Simulation summary

PbMg2SeTe2 (Cm, No. 8) was studied in DFT-r2SCAN, where its average distance from the Mg site to its 4 nearest neighbors equals 2.720 angstrom.